Calculated properties

According to DFT-PBEsol, InSiO in R-3m has a volume of the unit cell (hexagonal axes) of 287.0 Å³ and a number of formula units Z of 6.
At the DFT-r2SCAN level, perovskite KUO3 shows a cell volume V of 79.54 Å³ and a number of atoms in the cell of 5.
At the WC level, RuNiGe2 in P4/mmm shows a unit-cell volume of 53.00 Å³ and a number of formula units Z of 1.
At the DFT-PBEsol level, TaWNb in Amm2 shows a unit cell volume (12 atoms) of 201.8 Å³.